DFT results

Formula  Space group  Method  Result
vacancy-ordered double perovskite Rb₂ZrCl₆  Fm3̄m  r²SCAN  volume of the unit cell 1059 Å³; number of atoms in the cell 36
CdHg₃ZnSe₅  R3m  Stillinger-Weber (force field)  volume of the unit cell (hexagonal axes) 805.4 Å³; number of formula units Z 3
AgAlSe2  P42/m  PET-OMAD-S (machine-learned potential)  volume of the unit cell 223.5 Å³; number of atoms in the cell 8; volume per atom 27.94 Å³
Pd3Rh  Pm-3m  vdW-DF2  volume of the unit cell 66.18 Å³; number of atoms in the cell 4
γ-Nb₄N₃  -  r²SCAN  volume of the unit cell 166.5 Å³; number of atoms in the cell 14
Sr₂CuReO₆  C2/m  r²SCAN  volume of the unit cell (Z = 2) 251.2 Å³
HfSe₂  P6₃mc  LDA  volume of the unit cell 142.8 Å³; number of atoms in the cell 6; volume per atom 23.79 Å³
BaCl2  P-62m  r²SCAN  volume of the unit cell 265.0 Å³; number of formula units Z 3
CdV₄GaC₂  P6̄m2  LDA  volume of the unit cell 95.78 Å³; number of atoms in the cell 8; volume per atom 11.97 Å³
BiSb₃Te₆  Cm  vdW-DF2  volume of the unit cell (Z = 2) 787.3 Å³
MnBi₂Te₄  R3̄m  PET-OMat-S+D3(BJ) (machine-learned potential)  volume of the unit cell (hexagonal axes, 21 atoms) 643.6 Å³
W₃MoSe₃Te₅  Pm  r2SCAN+D3(BJ)  volume of the unit cell (12 atoms) 290.3 Å³; volume per atom 24.19 Å³
Ti₂IrPd  P4/mmm  r²SCAN  volume of the unit cell (Z = 1) 60.84 Å³; volume per atom 15.21 Å³
BiSb₅Se₉  Cm  PET-OMat-S+D3(BJ) (machine-learned potential)  volume of the unit cell (30 atoms) 803.2 Å³; volume per atom 26.77 Å³
Ba₂OsBiO₆  R3̄  GGA-PBEsol  volume of the unit cell (hexagonal axes) 455.4 Å³; number of atoms in the cell 30
PtAu₂Zn  Cmm2  BEEF-vdW  volume of the unit cell (8 atoms) 134.8 Å³